When Li2NiSiO4 (Pc) is calculated with r²SCAN+U, the energy above the convex hull is 45 meV atom⁻¹ and the D_calc is 3.36 g/cc.

We ran r²SCAN+rVV10 on amorphous silicon yttrium oxynitride (Si0.69Y0.31O1.342N0.335) (remark: a learned potential made the glass) and found that its material density is 3.492 g/cc, its elastic modulus is 111.468 GPa, its cation coordination number (mean) is 4.722, its avg. bond length is 1.934 Å and its energy of formation is -2.841 eV/atom.

We ran r2SCAN meta-GGA on NbMnNiPt (Pmmm) and found that its Nb-site V_zz is -1.39 ×10²¹ V/m², its absolute value of the nuclear quadrupole coupling constant of niobium is 10.8 MHz, its highest pure quadrupole resonance frequency of niobium is 1.72 MHz and its Mn-site V_zz is -1.54 ×10²¹ V/m².

We ran r²SCAN+rVV10 shifted to the HSE06 gap on CsCd3Br7 (C2/m) and found that its threshold energy for direct absorption of 1 per micrometer is 3.26 eV, its theoretical absorption edge offset above E_g is 0.24 eV, its threshold energy for direct absorption of 10 per micrometer is 4.13 eV, its direct contribution to the absorption coefficient at 589 nm is 0.00 per μm and its maximum theoretical PV efficiency for a 0.5-micrometer-thick absorber (direct absorption only) is 2.5 %.

We ran r²SCAN+rVV10 on MgCdSe2 (P-4m2) and found that its G-modulus is 16 GPa and its Young's modulus E is 43 GPa.

We ran r2SCAN meta-GGA on CrFe6Al5 (Cmmm) and found that its bulk modulus is 111 GPa.

We ran BEEF-vdW on HfBi2Sb (Cmc21) (remark: doubtful: it includes the strain energy of another functional's geometry) and found that its formation energy is -0.06 eV/atom.

When CaRuRhC2 (I-4m2) is calculated with r2SCAN meta-GGA, the absolute value of the nuclear quadrupole coupling constant of ruthenium is 89.0 MHz, the highest pure quadrupole resonance frequency of ruthenium is 26.7 MHz, the Rh-site V_zz is 7.93 ×10²¹ V/m², the quadrupole asymmetry parameter for rhodium is 0.00, the C-site V_zz is -0.54 ×10²¹ V/m² and the quadrupole asymmetry parameter for carbon is 0.33.

We ran r²SCAN+rVV10 with HSE06 band edges on the Ba3P4(110)/cubic ZnS(100) heterointerface and found that its VBO (Ba3P4 − ZnS) is 1.18 eV and its CBO (Ba3P4 − ZnS) is -1.15 eV.

We ran r2SCAN meta-GGA on YZrAu (P21/m) and found that its occupation n_4d per Y atom is 2.1, its DOS-weighted average of E − E_F over occupied Y 4d states is -2.01 eV, its occupation n_4d per Zr atom is 3.2, its DOS-weighted average of E − E_F over occupied Zr 4d states is -1.50 eV, its occupation n_5d per Au atom is 9.5 and its DOS-weighted average of E − E_F over occupied Au 5d states is -5.34 eV.

We ran r²SCAN+rVV10 on La3AuN (Cmcm) and found that its 400–700 nm absorption cross section per volume of a sphere in water in the small-particle limit is 28 μm²/μm³ and its 700–1350 nm absorption cross section per volume of a sphere in water in the small-particle limit is 7.5 μm²/μm³.

When a fluorine dopant on a selenium site in alpha-As2Se3 (site 4e at 0.13 0.62 0.6, in the growth that favours it most) is calculated with r²SCAN+rVV10 with HSE06 band edges, the defect formation energy E^f for a mid-gap Fermi level is 1.18 eV.

We ran r2SCAN meta-GGA on CaTaAsO6 (P-31c) and found that its single-crystal elastic constant C11 is 286 GPa, its single-crystal elastic constant C12 is 138 GPa, its single-crystal elastic constant C13 is 60.2 GPa, its single-crystal elastic constant C33 is 125 GPa, its single-crystal elastic constant C44 is 47.7 GPa and its single-crystal elastic constant C15 is 16.7 GPa.

When an arsenic vacancy in MgCdSi2As4 (I-4) is calculated with r²SCAN with HSE06 band edges, the E(0/−1) - E_VBM is 0.80 eV, the E_CBM - E(0/−1) is 1.08 eV, the E(−1/−2) - E_VBM is 1.86 eV and the E_CBM - E(−1/−2) is 0.02 eV.

We ran r²SCAN+rVV10 on C14H14MnN10 (P-1) and found that its Mn-site V_zz is -0.70 ×10²¹ V/m², its quadrupole asymmetry parameter for manganese is 0.61, its absolute value of the nuclear quadrupole coupling constant of manganese is 5.59 MHz and its highest pure quadrupole resonance frequency of manganese is 1.58 MHz.

When AuVO4 (Cc) is calculated with r²SCAN+rVV10, the hole density-of-states effective mass is 4.9 mₑ, the effective density of states in the valence band at 300 K is 2.7e+20 cm^-3 and the splitting of the top two valence bands is 0.00 eV.

We ran r²SCAN with HSE06 band edges on a carbon dopant on an oxygen site in Li2O2 (P-62m) (site 4h at 1/3 2/3 0.19, in equilibrium with the phases into which the crystal would decompose) (remark: further charges may be stable) and found that its defect formation energy E^f for a mid-gap Fermi level is 5.58 eV.

When holes in Ba2Pd(PO4)2 (C2/m) is calculated with r²SCAN + SOC (remark: The holes are so heavy that they may hop rather than move in bands, which the calculation assumes), the absolute Seebeck coefficient S(T = 300 K) at doping level N = 1e+18 cm⁻³ is 753 μV K⁻¹, the absolute Seebeck coefficient S(T = 300 K) at doping level N = 1e+19 cm⁻³ is 555 μV K⁻¹, the absolute Seebeck coefficient S(T = 300 K) at doping level N = 1e+20 cm⁻³ is 356 μV K⁻¹ and the absolute Seebeck coefficient S(T = 300 K) at doping level N = 1e+21 cm⁻³ is 149 μV K⁻¹.

We ran r2SCAN meta-GGA on a (0 0 1) slab of RbReO4 (I41/a) and found that its E_surf is 0.18 J/m².

We ran r²SCAN+U on Ra2YbMoO6 (R-3m) and found that its spin polarisation at the Fermi level is -100 %.

When a molybdenum dopant on a tungsten site next to a sulfur vacancy in 2H-WS2 is calculated with r2SCAN meta-GGA, the binding energy (Mo_W^{×} + V_S^{×} ⇌ (Mo_W-V_S)^{×}, positive = bound) is 0.01 eV and the binding energy (Mo_W^{×} + V_S′ ⇌ (Mo_W-V_S)′, positive = bound) is 0.18 eV.

When TiGe (Pnma) is calculated with a learned potential, on a structure that the potential relaxed and DFT didn't, the equilibrium volume V_0 from ML force field relaxation only (no DFT relaxation) is 15.88 Å^3/atom, the formation energy from a machine-learning potential on its own relaxed structure without DFT relaxation is -0.576 eV/atom and the machine-learned force field energy above the hull of competing phases (MLFF-optimised geometry, not optimised by DFT) is 40 meV atom⁻¹.

When In5NP2As2 (R3m) (-2.4% biaxial strain in the (0001) plane) is calculated with vdW-DF3-opt1, the lowest zone-centre optic mode frequency (negative when imaginary) is 28.87 cm^-1.

When the (11-20) surface of delafossite AgAlO2 (R-3m) (ending in AgAlO2 over AgAlO2, from the bulk band edges) is calculated with HSE06 hybrid DFT, the surface electron affinity χ is 3.04 eV.

We ran r²SCAN+rVV10 on CaCeAg2Cl8 (P2/m) and found that its average volume per atom is 26.4 Å^3/atom.

We ran r2SCAN meta-GGA on LaTa2Al4 (I4/mmm) and found that its average volume per atom is 19.3 Å^3/atom.

We ran HSE06 + SOC on the interface of Ge with ZnSe, coherently strained to (110)-oriented GaAs (remark: this method failed a lab check: barrier for electrons) and found that its CBO (ZnSe − Ge) is 0.0523 eV. Measurements on the interface of Ge with ZnSe find a conduction band offset of 0.51 eV (ZnSe's edge is the higher, average of several measurements, amorphous and crystalline Ge, photoemission).

When Lu4Au3Li (P4/mmm) is calculated with HSE06 hybrid DFT, the lowest zone-centre optic mode frequency (negative when imaginary) is 37.04 cm^-1.

When Fe2O(BO3) (Pmc21) is calculated with r²SCAN+U, the m_e* is 10.00 mₑ.

When NdWO4Cl (C2/m) is calculated with r2SCAN meta-GGA, the formation energy is -2.82 eV/atom.

When Pd6SnTe2 (I4mm) is calculated with r2SCAN meta-GGA, the intensity reflection coefficient at 450 nm is 58 %, the intensity reflection coefficient at 550 nm is 61 %, the intensity reflection coefficient at 633 nm is 65 % and the intensity reflection coefficient at 650 nm is 65 %.

When K2NbBr2Cl4 (C2/m) is calculated with r²SCAN+rVV10, the average niobium spin moment with its induced spin polarisation included is 1 μB.